{"formula": "In9Ni4La11", "sg": "Cmmm, #65", "xc": "PBE", "volume of the unit cell (Z = 2) [Å³]": 1313}